CaBe(PO<sub>4</sub>)F (No. 14), for T = 300 K
functional: r2SCAN
cutoff frequency for 50% of the phonon heat transport in 100 nm grains: 95 cm-1
cutoff frequency for 90% of the phonon heat transport in 100 nm grains: 379 cm-1

TaRh2 (Pnma), at 600 K
functional: r2SCAN
cutoff frequency for 50% of the phonon heat transport in 100 nm grains: 77 cm-1
cutoff frequency for 90% of the phonon heat transport in 100 nm grains: 166 cm-1

Al<sub>2</sub>TeSe<sub>4</sub> (No. 87), for T = 600 K
functional: r²SCAN+rVV10
cutoff frequency for 50% of the phonon heat transport in 100 nm grains: 51 cm-1
cutoff frequency for 90% of the phonon heat transport in 100 nm grains: 153 cm-1

CsErZnSe<sub>3</sub> (No. 63), for T = 300 K
functional: r²SCAN+rVV10
cutoff frequency for 50% of the phonon heat transport in 100 nm grains: 46 cm-1
cutoff frequency for 90% of the phonon heat transport in 100 nm grains: 136 cm-1